Simulation summary

MgZr3Mn2 (P4/mmm)
functional: r2SCAN + SOC
spin magnetisation: 0.49 T

Cu3Au2Zn6 (Imm2)
functional: r2SCAN
colour CIELAB (L*): 85
colour CIELAB (a*): -1
colour CIELAB (b*): 10
colour CIELAB (C*): 10

CdZnSeS (P3m1)
functional: r2SCAN
calculated non-polar reference's band gap: 0.98 eV

La$_{2}$Au$_{3}$ZnIn$_{4}$ (P$\bar{4}$m2)
functional: r2SCAN
density: 9.69 g/cm³

Na$_{4}$Ge$_{2}$Te$_{5}$ (P$\bar{1}$)
functional: r2SCAN+rVV10
energy above hull: 0.0 meV/atom
cohesive energy: 2.99 eV/atom
density: 4.33 g/cm³
formation energy with spin-orbit coupling: -0.698 eV/atom

Ta3Pd (Pm-3n)
functional: r2SCAN
density of states within about 0.2 eV of the Fermi level: 1.006 states/eV per atom

CuSc2AlO5 (P3m1), on the lattice of CuGa2AlO5
functional: BEEF-vdW
remark: doubtful: it relaxed to a cell whose proportions differ from the given one's by over 8%
calculated smallest direct gap: 0.079 eV

HfMoGa (Imma)
functional: HSE06
formation energy: -0.4 eV per atom